First-principles data

r2SCAN gives Ir₂Ti₄N (Fd3̄m) an orbital-resolved DOS at E_F for Ti 3d (eV⁻¹ per Ti atom) of 1.15, an orbital-resolved DOS at E_F for Ir 5d (eV⁻¹ per Ir atom) of 0.55 and an orbital-resolved DOS at E_F for N 2p (eV⁻¹ per N atom) of 0.054.

HSE06 gives BaSr2IrO5 (Immm) a calculated band gap of 1.34 eV.

r2SCAN+rVV10 gives CeRb₂CsI₈ (P2/m) an average Bader volume per Cs atom of 42.4 Å3, an average Bader volume per Rb atom of 28.5 Å3, an average Bader volume per Ce atom of 20.4 Å3 and an average Bader volume per I atom of 50.9 Å3.

r2SCAN gives PtZr₆Sb₂ (P6̄2m) (remark: metallic, and in good metals electrons carry most of the heat) an electronic thermal conductivity LσT at 300 K (Wiedemann–Franz) of 15 W/(m K), a bulk-to-shear modulus ratio of 1.95, a longitudinal elastic wave velocity (v_l) of 5.05 km s⁻¹, a shear sound velocity of 2.79 km s⁻¹, a mean acoustic wave velocity of 3.11 km s⁻¹, a Debye characteristic temperature of 330 K and a minimum lattice thermal conductivity of 0.75 W/(m K).